Compound; Space group; Case; Theory; Remark; Result; experiment
LiTlZn2O4; I-42m; -; r2SCAN shifted to the HSE06 gap; -; "n∞ 2.15; ε∞ 4.60; index of refraction at 589 nm 2.44; long-wavelength birefringence 0.010; birefringence (λ = 589 nm) 0.013; photon energy hν at the 1 per micron onset of direct absorption 1.85 eV"; -
Ca2 Ga4 Rh5; Fmmm; -; r2SCAN; -; cell volume per atom 18.2 Å³ per atom; -
Ca2 Pd1 Pt2; Immm; -; r2SCAN; -; "mean Bader atomic volume of calcium 13.5 Å³; mean Bader atomic volume of palladium 24.0 Å³; mean Bader atomic volume of platinum 26.6 Å³"; -
Cu1 Ni1 Si2 Y1; I-4m2; neutral native Cu interstitial, 25-atom simulation cell; mBEEF; -; density of states within about 0.4 eV of the Fermi energy 0.352 states/eV per atom; -
α-BiTaO4; -; substitutional F impurity at the O site, crystallographic site 8e at (0.14, 0.7, 0.01), synthesis conditions most favoring the defect; r2SCAN with HSE06 band edges; further charges may be stable; defect formation energy E^f for a mid-gap Fermi level -0.62 eV; -
α-cristobalite GeO2; P41212; Cr on Ge's site; r2SCAN with HSE06 band edges; -; zero-phonon line for electron capture in charge state +1 3.01 eV; -
Bi2 Ca1 Pt2; P21/m; -; r2SCAN+rVV10; -; "width of the photon-energy range with hyperbolic dispersion 0.00 eV; absorptive part ε2 of the interband dielectric function averaged from 800 to 2500 nm 34"; -
Ca3 Ge4 Pt2 Rh2; Immm; neutral Pt vacancy defect, 33-atom simulation cell; HSE12s; -; density of states within about 0.4 eV of the Fermi energy 0.327 states/eV per atom; -
P1 Sr1; P-62m; electron carriers; HSE06 + SOC; -; "peak thermoelectric power factor per relaxation time at room temperature 9.8 ×10¹⁰ W/(m K² s); peak thermoelectric power factor per relaxation time at 600 K 33 ×10¹⁰ W/(m K² s); peak thermoelectric power factor per relaxation time at 900 K 62 ×10¹⁰ W/(m K² s)"; -
ilmenite-type NiMnO3; R-3; -; r2SCAN+U; -; "maximum local magnetic moment 2.57 μB; μ0M 0.25 T; energy advantage of parallel spin alignment over the best alternative arrangement -62 meV per magnetic atom"; ordered moment 2.2 μB (for Mn, neutron diffraction), saturation magnetisation 0.126 T (ilmenite, 298 K)
Ge2 La1 Li1; Pnma; (001) surface, t_film = 21.5 Å; mBEEF; doubtful: it includes the strain energy of another functional's geometry; specific surface energy 0.92 J m-2; -
Cd4 S3 Se1; Pmn21; substitutional F impurity at the Se site; r2SCAN+rVV10 with HSE06 band edges; -; "(+1/-1) thermodynamic transition level above the valence band edge 1.92 eV; (+1/-1) thermodynamic transition level below the conduction band edge 0.13 eV"; -
Al1 Ge2 V8; C2/m; (001) surface, t_film = 11.2 Å; PBEsol; -; "density of states within about 0.2 eV of the Fermi energy 0.939 states/eV per atom; spin polarization ratio near the Fermi energy -0.08 %; maximum site-projected spin moment 1.401 μB"; -
KBa8Cu8P8; P2/m; -; r2SCAN+rVV10; -; formation energy per atom -0.83 eV per atom; -
K3 Se6 Sr2 U1; C2/m; -; r2SCAN+rVV10; -; "closest U–Se contact distance 2.78 angstrom; closest Sr–Se contact distance 3.09 angstrom; closest K–Se contact distance 3.23 angstrom"; -
CaSc2Pt2; I4/mmm; -; r2SCAN; -; "elastic shear modulus 22.6 GPa; Young's modulus of elasticity 62.5 GPa; Poisson coefficient 0.38; ρ_calc 7.71 g/cc; B 89.6 GPa; universal anisotropy 0.47"; -
Si3 V1 W4; I4/mcm; -; r2SCAN; -; bulk modulus K 277 GPa; -
Ga2 Th1; I41/amd; -; r2SCAN + SOC; The undoped crystal's own electrons and holes change the coefficient by 10 μV/K or more up to 10²⁰ per cm³ at 300 K, up to 10²⁰ at 600 K and up to 10²¹ at 900 K, and the second set's often at heavier doping and lower temperature too. Those values hang on the overlap, and on giving electrons and holes the same relaxation time. r2SCAN can close a real gap. HSE06 gives these bands no gap; "intrinsic σ/τ at room temperature 29 ×10¹⁸ per Ω m s; intrinsic σ/τ at 600 K 57 ×10¹⁸ per Ω m s; intrinsic σ/τ at 900 K 84 ×10¹⁸ per Ω m s"; -
Ba2 O6 Ta1 Ti1; Fm-3m; -; MACE-MPA-0 (machine-learned potential); -; frequency of the lowest Γ-point optical mode (negative values denote imaginary frequencies) 117.0 cm^-1; -
Al1 In2 Pd9; Immm; +1.6% (001) biaxial strain; r2SCAN; -; frequency of the lowest Γ-point optical mode (negative values denote imaginary frequencies) 57.61 cm^-1; -
Co3 Fe2 Ga1; C2/m; -; MACE-MPA-0 (machine-learned potential); -; formation energy per atom -0.08 eV per atom; -
FeAl2O4; Imma; -; r2SCAN+U; -; bulk modulus K 215 GPa; FeAl2O4 (hercinite, Fd-3m): bulk modulus 210.3 GPa (adiabatic)
C13H10N2O4; P-1; -; HSE06; -; "calculated minimum direct energy gap 3.22 eV; calculated band gap including spin-orbit coupling 3.19 eV"; -
O8 P2 Yb1 Zn2; P-1; -; r2SCAN; -; "closest P–O contact distance 1.51 angstrom; closest Zn–O contact distance 1.92 angstrom; closest Yb–O contact distance 2.36 angstrom"; -